Simulation summary

Tl2AgGdI6 in No. 147 by r2SCAN+rVV10 => Ag–I nearest-neighbor distance 3.03 Å, Gd–I nearest-neighbor distance 3.06 Å, Tl–I nearest-neighbor distance 3.49 Å
Cd3MnO4 in No. 221 by r2SCAN+U => bulk modulus B_0 151 GPa
AgHg2GaS4 in No. 121 by r²SCAN => energy above hull (E_hull) 18 meV per atom, energy of cohesion 2.73 eV per atom, ρ 6.19 g/cm3, formation energy with SOC -0.425 eV per atom
B4N3P in No. 8 by PET-MAD-S 1.6+D3(BJ) (machine-learned potential) => bulk modulus B_0 280 GPa
La2WTe6O18 in P3c1 by r2SCAN+rVV10 => energy above hull (E_hull) 3 meV per atom, energy of cohesion 4.96 eV per atom, ρ 6.25 g/cm3, formation energy with SOC -1.868 eV per atom
BaAg2ZnAl in Imm2 by r²SCAN => density of states at the Fermi energy 0.47 per eV per atom
tetragonal La2O2Te(101) with a monoclinic V2O5(001) overlayer by r2SCAN+rVV10 with HSE06 band edges => VBO (V2O5 relative to La2O2Te) -2.77 eV, CBO (V2O5 relative to La2O2Te) -2.56 eV
kyawthuite (bismuth antimonate), F_O center, site 8f at 0.1 0.09 0.96 by r2SCAN with HSE06 band edges => N_unpaired (q = +1) 0.00, N_unpaired (q = 0) 1, N_unpaired (q = -1) 0.00
Ga2Te2Se in Cc by r2SCAN and r2SCAN+rVV10 => high-frequency dielectric constant 8.64, ionic dielectric constant 3.29, optical refractive index 2.94, birefringence Δn 0.154, R (below E_g) 0.242, electronic polarizability 25.2 Å³ per formula unit
double perovskite Ba2YSbO6 in Fm-3m by r²SCAN => Sb–O nearest-neighbor distance 1.99 Å, Y–O nearest-neighbor distance 2.23 Å, Ba–O nearest-neighbor distance 2.98 Å
yttrium indium oxide in No. 62, holes by HSE06 + spin-orbit coupling => Seebeck coefficient at 300 K and a carrier concentration of 1e+18 cm⁻³ 535 μV/K, Seebeck coefficient at 300 K and a carrier concentration of 1e+19 cm⁻³ 338 μV/K, Seebeck coefficient at 300 K and a carrier concentration of 1e+20 cm⁻³ 160 μV/K, Seebeck coefficient at 300 K and a carrier concentration of 1e+21 cm⁻³ 78 μV/K
Sc2MnPd5 in Pbam by r²SCAN => Mn magnetic moment 4.12 μB
α'-strontium orthosilicate by r²SCAN => Tr(ε_∞)/3 3.10
Rb2Li3AlO4 in Ibam by r²SCAN => stiffness matrix element C11 145 GPa, stiffness matrix element C12 19.5 GPa, stiffness matrix element C13 19.2 GPa, stiffness matrix element C22 138 GPa, stiffness matrix element C23 21.1 GPa, stiffness matrix element C33 89.5 GPa
Fe21O23 in No. 1 by HSE06 => computed band gap E_g 1.71 eV
SmMgIn in No. 189 by HSE06 => thermopower of the undoped material at 300 K assuming DOS-proportional scattering 8 μV/K, thermopower of the undoped material at 600 K assuming DOS-proportional scattering 11 μV/K, thermopower of the undoped material at 900 K assuming DOS-proportional scattering 11 μV/K
Sc8Ru2Zn in Imm2, 99Ru Mössbauer spectrum by r²SCAN => Ru isomer shift δ (vs. Ru metal) 0.17 mm/s, Ru quadrupole interaction eQV_zz 0.74 mm/s, V_zz(Ru) 9.51 ×10²¹ V/m², (V_xx − V_yy)/V_zz at the Ru site 0.56
Rb2CrSe3 in C2/m, (20-1) surface by r2SCAN+rVV10 => specific surface energy 0.26 J/m^2
Y2GeO4(CO3) in P-1, at 300 K by r²SCAN => κ_L along a in a single 100 nm grain 3.0 W/m-K, intragranular κ_lat along the b axis (grain size 100 nm) 2.6 W/m-K, intragranular κ_lat along the c axis (grain size 100 nm) 2.6 W/m-K
ordered Sr0.5Ca0.5SnTe2 in No. 10, holes by r2SCAN + spin-orbit coupling => (S²σ/τ)_max at T = 300 K subject to abs(S) ≥ 100 μV/K 2.0 ×10¹⁰ W/(m K² s), (S²σ/τ)_max at T = 600 K subject to abs(S) ≥ 100 μV/K 12 ×10¹⁰ W/(m K² s)
Ba3Ce2UN6 in No. 12 by r²SCAN => U 6d orbital occupancy per atom 1.9, uranium 6d band centre (filled states only, Fermi level at zero) -3.22 eV, U 5f orbital occupancy per atom 2.6, uranium 5f band centre (filled states only, Fermi level at zero) -1.67 eV, N 2p orbital occupancy per atom 4.0, nitrogen 2p band centre (filled states only, Fermi level at zero) -2.59 eV
W2Si in Fddd by r²SCAN => V/N 14.4 A^3/atom
Sr3La4O9 in No. 9 by r²SCAN => electron Fröhlich coupling constant 5.16, electron polaron binding energy E_p 305 meV, polaronic electron mass 11 m_e, Fröhlich coupling constant α for holes 6.45, mean polar LO phonon energy 55 meV
C6H6Cl6FeO9Ru2 in P-1 by vdW-DF-cx => magnetic moment 0.13 μB per atom